First-principles data

When SrMg2Pt2 [I4/mmm, tetragonal] is calculated with r²SCAN, the electronic density of states at the Fermi level N(E_F) is 0.36 per eV per atom.
When Sr3Rh4Sb4 [I-43m, cubic] is calculated with r²SCAN, the electronic density of states at the Fermi level N(E_F) is 0.46 per eV per atom.
We ran r²SCAN+rVV10 on AcSbS [P4/nmm, tetragonal] and found that its electronic density of states at the Fermi level N(E_F) is 0.086 per eV per atom.
We ran r²SCAN on Ca8Al2Si [Immm, orthorhombic] and found that its electronic density of states at the Fermi level N(E_F) is 0.34 per eV per atom.
We ran r²SCAN on Ti2Ta5Nb [I4/mmm] and found that its electronic density of states at the Fermi level N(E_F) is 1.35 per eV per atom.
When La2CoNi3Ge4 [P-4m2] is calculated with r²SCAN, the electronic density of states at the Fermi level N(E_F) is 0.56 per eV per atom.
We ran r²SCAN on Ni2Ge3S3 [R-3] and found that its electronic density of states at the Fermi level N(E_F) is 0.41 per eV per atom.
We ran r²SCAN on Ta6CoRh5 [Immm, orthorhombic] and found that its electronic density of states at the Fermi level N(E_F) is 0.76 per eV per atom.
We ran r²SCAN on BaAgZnGa2 [I-4m2] and found that its electronic density of states at the Fermi level N(E_F) is 0.53 per eV per atom.
When Ta4GaGe [P4/mcc, tetragonal] is calculated with r²SCAN, the electronic density of states at the Fermi level N(E_F) is 0.47 per eV per atom.
When TaV2InC2 [P63/mmc] is calculated with r²SCAN, the electronic density of states at the Fermi level N(E_F) is 0.47 per eV per atom.
We ran r²SCAN on Zr3Al2 [P42/mnm, tetragonal] and found that its electronic density of states at the Fermi level N(E_F) is 1.03 per eV per atom.
We ran r²SCAN on La2Cu4ZnAl3 [P-4m2, tetragonal] and found that its electronic density of states at the Fermi level N(E_F) is 0.72 per eV per atom.
When TaFe5Al4 [P4/mmm] is calculated with r²SCAN, the electronic density of states at the Fermi level N(E_F) is 0.36 per eV per atom.
When chromium monogermanide (CrGe) [Amm2, orthorhombic] is calculated with r²SCAN, the electronic density of states at the Fermi level N(E_F) is 0.55 per eV per atom.
When FeNi2RhN [P4/mmm] is calculated with r²SCAN, the electronic density of states at the Fermi level N(E_F) is 0.78 per eV per atom.